| Crystal | Space group | Functional | Result |
|---|---|---|---|
| GaPt6Ta | Amm2 | r2SCAN | unit-cell volume 738.0 Å³; number of formula units Z 6; volume per atom 15.37 Å³ |
| Al4CuNi | C2/m | r2SCAN+rVV10 | unit-cell volume (12 atoms) 162.7 Å³ |
| CrAlZn3N4 | P21/c | r2SCAN | unit-cell volume 385.2 Å³; number of formula units Z 4 |
| ZnIrMg2O6 | R3 | PBEsol | unit-cell volume (hexagonal axes) 313.6 Å³; number of formula units Z 3; volume per atom 10.45 Å³ |
| CuRuRhNiAl4 | Pmm2 | PET-MAD-S 1.6 (machine-learned potential) | unit-cell volume (Z = 1) 102.5 Å³; volume per atom 12.82 Å³ |
| MnLaSbO6 | P312 | PET-OMat-S (machine-learned potential) | unit-cell volume 122.3 Å³; number of formula units Z 1 |
| Ga2PN | Cm | PBEsol | unit-cell volume (Z = 4) 245.9 Å³ |
| SnAlTiPbO6 | Pm | PBEsol | unit-cell volume 122.0 Å³; number of formula units Z 1 |
| CdTl4F6 | I4/mmm | HSEsol | unit-cell volume (22 atoms) 435.6 Å³; volume per atom 19.80 Å³ |
| A-type praseodymium(III) oxide | - | vdW-DF3-opt2 | unit-cell volume (5 atoms) 78.95 Å³ |
| GeBi2Se4 | R-3m | r2SCAN+rVV10 | unit-cell volume (hexagonal axes) 567.5 Å³; number of formula units Z 3 |
| GeSc2S2Te2 | I-4m2 | PBEsol | unit-cell volume (Z = 2) 339.9 Å³ |
| LiZn | Pm-3m | r2SCAN | unit-cell volume (2 atoms) 28.51 Å³ |
| SnHgRb2Se4 | I-42m | r2SCAN+rVV10 | unit-cell volume 480.0 Å³; number of formula units Z 2; volume per atom 30.00 Å³ |
| RbF2 | I4/mmm | PBEsol | unit-cell volume 111.0 Å³; number of atoms in the cell 6 |
| ordered W0.5Mo0.5Si2 | C2/m | PET-OMat-S (machine-learned potential) | unit-cell volume (12 atoms) 163.5 Å³ |